{"formula": "CaCuAsO4", "sg": "#74", "xc": "DFT-r2SCAN", "conventional cell volume [Å³]": 357.6, "number of formula units Z": 4, "volume per atom [Å³]": 12.77}
{"formula": "YCl3", "sg": "#12", "xc": "r2SCAN+D4", "volume of the unit cell [Å³]": 492.3, "number of atoms in the cell": 16, "volume per atom [Å³]": 30.77}
{"formula": "SnGe3Se4", "sg": "#6", "xc": "rev-vdW-DF2", "conventional cell volume [Å³]": 196.3, "number of atoms in the cell": 8, "volume per atom [Å³]": 24.54}
{"formula": "r-BS", "sg": "#166", "xc": "optB86b-vdW", "cell volume (hexagonal axes, 12 atoms) [Å³]": 164.3}
{"formula": "P2Br7Cl11", "sg": "#1", "xc": "r2SCAN+D4", "cell volume V [Å³]": 645.4, "number of formula units Z": 1}
{"formula": "Zr4CN", "sg": "#65", "xc": "PET-MAD-S 1.6 (machine-learned potential)", "cell volume [Å³]": 198.8, "number of formula units Z": 2}
{"formula": "Ti6IrBi2", "sg": "P-62m", "xc": "DFT-r2SCAN", "unit-cell volume (9 atoms) [Å³]": 171.0}
{"formula": "V4CrFe", "sg": "#123", "xc": "DFT-HSE06", "unit cell volume (Z = 1) [Å³]": 72.33, "volume per atom [Å³]": 12.05}
{"formula": "RbGeH", "sg": "#11", "xc": "r2SCAN+rVV10", "unit cell volume (6 atoms) [Å³]": 147.5}
{"formula": "Cs2PdBi2", "sg": "#63", "xc": "DFT-r2SCAN", "unit cell volume (20 atoms) [Å³]": 836.0}
{"formula": "K3Pd4Ag6Au5", "sg": "P6/mmm", "xc": "DFT-r2SCAN", "unit cell volume [Å³]": 374.2, "number of atoms in the cell": 18}
{"formula": "Pd8Si3Ge", "sg": "#107", "xc": "HISS", "cell volume V [Å³]": 349.9, "number of formula units Z": 2}
{"formula": "Bi2WO6", "sg": "Pca21", "xc": "HSEsol", "unit cell volume [Å³]": 484.6, "number of formula units Z": 4}
{"formula": "In4GaP2As3", "sg": "#160", "xc": "PET-OMat-S (machine-learned potential)", "unit-cell volume (hexagonal axes) [Å³]": 817.0, "number of formula units Z": 3, "volume per atom [Å³]": 27.23}
{"formula": "Mo3W", "sg": "#225", "xc": "DFT-PBEsol", "conventional cell volume [Å³]": 246.8, "number of formula units Z": 4}
{"formula": "InAlPAs", "sg": "#25", "xc": "PET-OMat-S (machine-learned potential)", "cell volume [Å³]": 99.28, "number of formula units Z": 1}
{"formula": "villiaumite (NaF)", "xc": "PET-OMat-S (machine-learned potential)", "cell volume V [Å³]": 103.5, "number of formula units Z": 4}
{"formula": "TaNbMo4", "sg": "#65", "xc": "DFT-r2SCAN", "volume of the unit cell [Å³]": 196.0, "number of formula units Z": 2}
{"formula": "MgTh2O2Te3", "sg": "#139", "xc": "r2SCAN+rVV10", "cell volume V [Å³]": 384.8, "number of formula units Z": 2}
{"formula": "Nb3Mo2C", "sg": "#129", "xc": "DFT-r2SCAN", "volume of the conventional unit cell [Å³]": 181.0, "number of atoms in the cell": 12}
{"formula": "Zn5Cu4", "sg": "#139", "xc": "MACE-MPA-0 (machine-learned potential)", "conventional cell volume [Å³]": 236.6, "number of atoms in the cell": 18, "volume per atom [Å³]": 13.14}
{"formula": "Ba3STe2", "sg": "I4/mmm", "xc": "DFT-r2SCAN", "cell volume (12 atoms) [Å³]": 486.2}
{"formula": "WNbO4", "sg": "#65", "xc": "DFT-PBE", "volume of the unit cell (12 atoms) [Å³]": 139.8}
{"formula": "Pb3MgS4", "sg": "P4/mmm", "xc": "DFT-r2SCAN", "cell volume [Å³]": 198.8, "number of formula units Z": 1}